{"compound": "C12H13NO4S", "space_group": "P-1", "method": "r²SCAN+rVV10", "energy above the ground-state hull [meV per atom]": 230, "E_coh per atom [eV atom⁻¹]": 4.85, "mass density [g/cm³]": 1.58}
{"compound": "In2SbBi", "space_group": "I-42d", "method": "PET-OMAD-S (machine-learned potential)", "K_0 [GPa]": 36}
{"compound": "intermetallic Ti6Zn5In", "space_group": "Immm", "method": "r2SCAN", "mass density [g/cm³]": 6.29, "ΔE vs. competing phases [meV per atom]": 9, "E_coh per atom [eV atom⁻¹]": 3.42, "density of states at the Fermi level [per eV per atom]": 0.45}
{"compound": "CaAl4O7", "space_group": "C2/c", "method": "r2SCAN", "maximum phonon frequency [cm⁻¹]": 1007, "maximum ω_LO(Γ) [cm⁻¹]": 1007, "average phonon frequency ⟨ω⟩ [cm⁻¹]": 466, "Debye temperature from the mean lattice vibrational frequency [K]": 894, "width of the widest forbidden frequency range between phonon bands [cm⁻¹]": 0, "zero-point vibrational energy (ZPVE) [meV per atom]": 86.7}
{"compound": "luzonite-type In0.75Ga0.25As", "space_group": "P-43m", "system": "temperature: 300 K", "method": "r²SCAN+rVV10", "phonon frequency below which 50% of the heat is carried [cm⁻¹]": 39, "phonon frequency below which 90% of the heat is carried [cm⁻¹]": 86}
{"compound": "LaAgOTe", "space_group": "P4/nmm", "system": "H_i defect, in the growth regime where the defect forms most readily", "method": "r²SCAN with HSE06 band edges", "remark": "further charges may be stable", "defect formation enthalpy with the Fermi energy at midgap [eV]": 1.93}
{"compound": "calcium yttrium telluride CaY2Te4", "space_group": "P2/m", "method": "r²SCAN + SOC", "remark": "The undoped crystal's own electrons and holes change the coefficient by 10 μV/K or more up to 10¹⁹ per cm³ at 900 K, and the second set's often at heavier doping and lower temperature too. Those values hang on the gap, and on giving electrons and holes the same relaxation time. r2SCAN usually makes a gap too narrow. HSE06 gives these bands a gap of 0.90 eV", "σ/τ (no doping, third principal direction, T = 300 K) [×10¹⁸ per Ω m s]": 2.9e-06, "σ/τ (no doping, third principal direction, T = 600 K) [×10¹⁸ per Ω m s]": 0.0046, "σ/τ (no doping, third principal direction, T = 900 K) [×10¹⁸ per Ω m s]": 0.079}
{"compound": "intermetallic ZrZn5", "space_group": "Cmmm", "method": "HSE06", "softest optical mode frequency at q = 0 (negative if unstable) [cm⁻¹]": 88.51}
{"compound": "ordered NiGa0.5Al0.5", "space_group": "Fm-3m", "method": "r2SCAN", "atomic volume [Å^3/atom]": 12}
{"compound": "titanium oxide Ti6O", "space_group": "P-31m", "method": "r2SCAN", "K_0 [GPa]": 142}
{"compound": "intermetallic Sc6CuAu5", "space_group": "Cmmm", "method": "r2SCAN", "calculated electronic band gap [eV]": 0.0}
{"compound": "diamond-cubic Ge", "space_group": "Fd-3m", "system": "Hf on Ge's site, in the growth that favours it most", "method": "r²SCAN with HSE06 band edges", "remark": "further charges may be stable", "defect formation enthalpy with the Fermi energy at midgap [eV]": 3.49}
{"compound": "Ag3PTe4", "space_group": "P2_1", "system": "spin-unpolarized", "method": "r²SCAN+rVV10", "mass density [g/cm³]": 6.22, "E_coh per atom [eV atom⁻¹]": 2.85}
{"compound": "Rh2SbO6", "space_group": "P4_2/mnm", "method": "r2SCAN", "DOS at the Fermi level (SOC included) [per eV per atom]": 0.22}
{"compound": "Sc2CSb", "space_group": "P63/mmc", "method": "PBEsol", "ΔH_f [eV atom⁻¹]": -0.8}
{"compound": "Rb2LiIrI4Br2", "space_group": "C2/m", "method": "HSE06", "remark": "doubtful: it includes the strain energy of another functional's geometry", "excess enthalpy over a mechanical mixture of P-3m1 Rb2LiIrBr6 and P-3m1 Rb2LiIrI6 [meV per atom]": 0.288}
{"compound": "NbSTe", "space_group": "F-43m", "method": "AM05", "electronic density of states near the Fermi level (within about 0.4 eV) [states/eV per atom]": 0.674}
{"compound": "Sr2(VO)3(SeO3)5", "space_group": "Pnma", "system": "on the r2SCAN+U structure", "method": "r²SCAN+U with independent particles and HSE06's gap, where absorption reaches 1 per μm", "calculated optical bandgap (E_g^opt) [eV]": 4.02}
{"compound": "RbPuSe4", "space_group": "P4/nbm", "method": "r²SCAN+rVV10", "ΔH_f [eV atom⁻¹]": -1.3}
{"compound": "C5H13N3O4S", "space_group": "P-1", "method": "r²SCAN+rVV10", "electron density-of-states effective mass [m0]": 6.7, "electron effective density of states (Nc) at 300 K [per cm³]": 4.3e+20, "splitting between the lowest and second-lowest conduction bands [eV]": 0.37, "m_h* [m0]": 7.7, "valence-band density-of-states effective mass [m0]": 10, "N_V (300 K) [per cm³]": 7.9e+20}
{"compound": "CeB2O4Cl", "space_group": "P-1", "method": "r²SCAN+U", "energy separation to the next valence band of the same spin [eV]": 0.00, "magnitude of the VBM offset between spin channels [eV]": 1.93}
{"compound": "intermetallic Zr2Ag3", "space_group": "P4/nmm", "system": "+2% (100) biaxial strain, out-of-plane dimension fixed", "method": "PBEsol", "softest optical mode frequency at q = 0 (negative if unstable) [cm⁻¹]": 52.63}
{"compound": "intermetallic LaRuZn2", "space_group": "P2_1/m", "method": "r2SCAN", "absorption cross section per unit volume of a small sphere in water from 400 to 700 nm [μm²/μm³]": 17, "absorption cross section per unit volume of a small sphere in water from 700 to 1350 nm [μm²/μm³]": 5.2}
{"compound": "BaCaIr2Si2", "space_group": "P4mm", "method": "r²SCAN+rVV10", "reflectance at 450 nm [%]": 34, "reflectance at 550 nm [%]": 43, "reflectance at 633 nm [%]": 48, "reflectance at 650 nm [%]": 49}